Simulation summary

tetragonal Sc₂O₂Te [I4/mmm], (103) surface plane, outermost layer O, subsurface Sc₂Te, from the bulk band edges by hybrid DFT (HSE06) -> surface ionization potential 4.50 eV
orthorhombic ZnEu₂BaO₅ [Pnma] by DFT-PBEsol -> formation enthalpy -2.60 eV atom⁻¹
orthorhombic ReScGe₂ [Pbam] by DFT (r2SCAN) -> mean atoms-in-molecules (AIM) charge on Sc 1.54 e, mean atoms-in-molecules (AIM) charge on Re -0.49 e, mean atoms-in-molecules (AIM) charge on Ge -0.53 e
Gd2Mo3O12 [C2/c], (010) surface by r²SCAN+U -> surface energy σ 0.48 J m-2